DFT results

HSE06 run on BaFeF4 [Cmc21] (remark: in its own antiferromagnetic order) finished: magnetic moment = 0.00 μB per formula unit
r²SCAN run on FeLi₃O₃ [Pnma, No. 62] finished: magnetic moment = 0.00 μB per formula unit
r2SCAN+rVV10 run on Bi₂CeTl₃Se₆ [C2/m, No. 12] finished: magnetic moment = 1.00 μB per formula unit
optB86b-vdW run on AgTi [Pm3̄m, No. 221] (remark: another spin order may be lower) finished: magnetic moment = 0.98 μB per formula unit
r2SCAN+rVV10 run on covellite CuS [P6₃/mmc, No. 194] finished: magnetic moment = 0.00 μB per formula unit
r²SCAN run on Zn₅MgO₆ [Cm, No. 8] finished: magnetic moment = 0.00 μB per formula unit
r2SCAN+D4 run on CuAgSb₂S₄ [Pmc2₁, No. 26] finished: magnetic moment = 0.00 μB per formula unit
GGA-PBEsol run on scheelite-type CrLuO₄ finished: magnetic moment = 1.00 μB per formula unit
r²SCAN run on Ti₂Pb₂K₂O₇ [P3̄, No. 147] finished: magnetic moment = 0.00 μB per formula unit
r²SCAN run on Ir₁₃Co₅Mn₂ [Cm, No. 8] (remark: the magnetic order is undecided) finished: magnetic moment = 0.00 μB per formula unit
r2SCAN+U run on SrMnTc2O6 [R3] finished: magnetic moment = 5.0 μB per formula unit
LDA run on NbTaV₂O₈ [C2/m, No. 12] (remark: another spin order may be lower) finished: magnetic moment = 3.56 μB per formula unit
r²SCAN run on TaUC₂ [P6₃/mmc, No. 194] finished: magnetic moment = 0.00 μB per formula unit
r²SCAN run on TcBO₄ [I4₁/amd, No. 141] finished: magnetic moment = 0.00 μB per formula unit
r2SCAN+rVV10 run on PuTe3 [Cmcm] finished: magnetic moment = 4.83 μB per formula unit
r2SCAN+U run on MnBiSbO₆ [P312, No. 149] finished: magnetic moment = 0.00 μB per formula unit
SCAN run on Ga₂InMn₉ [P6̄2m, No. 189] (remark: doubtful; another spin order may be lower) finished: magnetic moment = 11.87 μB per formula unit
r²SCAN run on Al₁₈AuPtBa₅ [Cm, No. 8] finished: magnetic moment = 0.00 μB per formula unit
r2SCAN+rVV10 run on BiAl3O6 [Cmc21] finished: magnetic moment = 0.00 μB per formula unit
r²SCAN run on Nb₅Na₃O₁₀ [Amm2, No. 38] finished: magnetic moment = 0.00 μB per formula unit
r2SCAN+rVV10 run on MnRb₂Br₅ [P4/mmm, No. 123] finished: magnetic moment = 0.00 μB per formula unit
r2SCAN+U run on Cr₁₆O₂₃ [C2, No. 5] finished: magnetic moment = 0.00 μB per formula unit
r²SCAN run on Sr2CaWO6 [P21/c] finished: magnetic moment = 0.00 μB per formula unit
r²SCAN run on Ni₁₀MgCa [Pmmm, No. 47] finished: magnetic moment = 5.23 μB per formula unit